DFT results

With r2SCAN+rVV10, we obtain for YTlSe2 (R-3m) a phonon entropy at 50 K of 35.2 J/(mol K), a phonon entropy at 100 K of 80.8 J/(mol K), a phonon entropy at 200 K of 141.6 J/(mol K), a phonon entropy at 298 K of 179.6 J/(mol K), a phonon entropy at 600 K of 248.4 J/(mol K) and a phonon entropy at 1000 K of 298.8 J/(mol K). Calculations on Ni3PtPd3Al (C2/c) with PBEsol+DMFT yield a Sommerfeld constant of 64.456 mJ/(mol K²). Calculations on CoSr2LiN2 (P4_2/mnm) with r²SCAN yield a phonon entropy at 50 K of 12.6 J/(mol K), a phonon entropy at 100 K of 45.0 J/(mol K), a phonon entropy at 200 K of 106.8 J/(mol K), a phonon entropy at 298 K of 154.2 J/(mol K), a phonon entropy at 600 K of 249.0 J/(mol K) and a phonon entropy at 1000 K of 323.4 J/(mol K). Calculations on PtPd2Sr4 (R-3m) with r²SCAN yield an energy above the hull (EAH) of 76 meV atom⁻¹, an atomisation energy per atom of 3.59 eV atom⁻¹, a density of states at the Fermi energy of 0.41 per eV per atom, a bare Sommerfeld coefficient of 6.72 mJ/(mol K²), a mass per unit volume of 6.17 g/cm³ and an E_form (SOC) of -0.554 eV atom⁻¹. With r2SCAN, quasi-harmonic to first order, at constant pressure, with the electrons' part, if any, we obtain for Hf4NbN5 (I4/m) a C_p(300 K) from r2SCAN of 203 J/(mol K). With harmonic phonons in HSE06 (as a correction to r2SCAN's), we obtain for SnZrO4 (P2/c) (element: Zr) an upper edge divided by lower edge of the lowest-frequency gap in the HSE06 phonon spectrum (set to 1 without a gap) of 1, an E_ZPE from HSE06 phonons of 69.6 meV atom⁻¹, a vibrational entropy at 298 K (HSE06) of 106.2 J/(mol K), a heat capacity at 298 K in the harmonic approximation (HSE06) of 112.2 J/(mol K), a mean vibration frequency ⟨ω⟩ of zirconium atoms at the HSE06 level of 223 cm^-1 and an average force constant of zirconium (HSE06) of 344 N/m. Calculations on TiCuSr2S5 (Cmc2_1) with r²SCAN yield an energy above the hull (EAH) of 67 meV atom⁻¹, an atomisation energy per atom of 4.59 eV atom⁻¹, a density of states at the Fermi energy of 0.41 per eV per atom, a bare Sommerfeld coefficient of 8.64 mJ/(mol K²) and a mass per unit volume of 3.84 g/cm³. With r²SCAN, we obtain for ordered Mg2Sn0.5Ge0.5 (R-3m) a constant-volume heat capacity at 50 K of 17.7 J/(mol K), a constant-volume heat capacity at 100 K of 44.4 J/(mol K), a constant-volume heat capacity at 200 K of 64.5 J/(mol K), a constant-volume heat capacity at 298 K of 69.9 J/(mol K), a constant-volume heat capacity at 600 K of 73.5 J/(mol K) and a constant-volume heat capacity at 1000 K of 74.4 J/(mol K). With r²SCAN, we obtain for Ca8PdGa2 (C2/m) an energy above the hull (EAH) of 44 meV atom⁻¹, an atomisation energy per atom of 2.75 eV atom⁻¹, a density of states at the Fermi energy of 0.72 per eV per atom, a bare Sommerfeld coefficient of 18.7 mJ/(mol K²) and a mass per unit volume of 2.83 g/cm³. With PBEsol+DMFT, we obtain for Co4PdPt (F-43m) a Sommerfeld constant of 174.60 mJ/(mol K²). With PBEsol+DMFT, we obtain for the (10-10) surface of Ti6MnP2 (P-62m) (17.6 Å film) a Sommerfeld constant of 41.877 mJ/(mol K²). With r²SCAN, we obtain for InZn4Ag3Ba2 (P-4m2) an energy above the hull (EAH) of 67 meV atom⁻¹, an atomisation energy per atom of 2.33 eV atom⁻¹, a density of states at the Fermi energy of 0.56 per eV per atom, a bare Sommerfeld coefficient of 13.1 mJ/(mol K²) and a mass per unit volume of 6.79 g/cm³.